First-principles data

BaUO4 [Pbcm], (001) surface, ending in half a plane of BaO over O, from the bulk band edges | r2SCAN meta-GGA | surface ionization energy 4.56 eV
(1 0 0)-oriented Cu3PSe2S2 surface [Pmn21, #31], outermost layer S, subsurface 2 Cu, from the bulk band edges | HSE06 hybrid DFT | surface ionization energy 6.33 eV
(11-20)-oriented AuSiP surface [R3m, #160] | r2SCAN meta-GGA | surface ionization energy 5.67 eV
(1 0 0)-oriented SiI2F2 surface [Fmm2, #42] | r2SCAN meta-GGA | surface ionization energy 7.38 eV
(0 1 0)-oriented BaRuO4F surface [P-1, #2], outermost layer O, subsurface O, from the bulk band edges | r2SCAN meta-GGA | surface ionization energy 6.13 eV
(0 0 1)-oriented Cu2ZnSiSe2S2 surface [C2, #5], outermost layer half a layer of Zn, subsurface Se, from the bulk band edges | r2SCAN meta-GGA | surface ionization energy 5.13 eV
Ba2BiNbO6 [C2/m], (010) surface, 12.0 Å film | HSE06 hybrid DFT | surface ionization energy 5.80 eV
(1 0 0)-oriented C5H9ErN2O8 surface [C2221, #20], outermost layer half a layer of H6C4, subsurface 2 H, from the bulk band edges | r²SCAN+rVV10 (remark: 4f levels left out) | surface ionization energy 7.25 eV
tin selenide (Sn5Se6) [C2/m, #12], (1 1 0) slab | r2SCAN meta-GGA | surface ionization energy 4.89 eV
(2 1 1)-oriented cubic barium titanate surface [Pm-3m, #221], outermost layer half a layer of O, subsurface BaTiO, from the bulk band edges | r2SCAN meta-GGA | surface ionization energy 6.08 eV
(0 1 0)-oriented BaSbF5 surface [Pbcm, #57], outermost layer 2 F, subsurface Sb, from the bulk band edges | r2SCAN meta-GGA | surface ionization energy 7.23 eV
nickel cobalt chromium sulfide (NiCoCr4S8) [F-43m, #216], (1 0 0) slab, outermost layer Ni, subsurface Cr2S4, from the bulk band edges | r2SCAN meta-GGA | surface ionization energy 5.56 eV